Calculated properties

| compound | symmetry | system | method | result |
|---|---|---|---|---|
| zinc-blende gallium nitride | F-43m, cubic | nitrogen antisite on the gallium site | r2SCAN with HSE06 band edges | zero-phonon line for electron capture in charge state +1 1.51 eV; Franck–Condon relaxation energy on electron trapping by the +1 charge state 0.97 eV; average phonon energy ⟨ħω⟩ for electron trapping at a defect of charge +1 44 meV; lower limit on the Huang–Rhys factor for electron capture by a center of charge +1 22.1; classical barrier for electron capture by multiphonon emission at a center of charge +1 0.07 eV |
| Rb2TbScTe4 | P2/m, monoclinic | iron-on-scandium substitution | r2SCAN+rVV10 with HSE06 band edges | zero-phonon line for electron capture in charge state 0 1.00 eV; Franck–Condon relaxation energy on electron trapping by the 0 charge state 0.23 eV; average phonon energy ⟨ħω⟩ for electron trapping at a defect of charge 0 16 meV; lower limit on the Huang–Rhys factor for electron capture by a center of charge 0 14.7; classical barrier for electron capture by multiphonon emission at a center of charge 0 0.64 eV; emission peak energy for radiative electron capture in charge state 0 0.77 eV |